1. SnO2 (tin dioxide) in #4: DFT (PBEsol) volume of the conventional unit cell (Z = 4) 264.1 Å³, volume per atom 22.01 Å³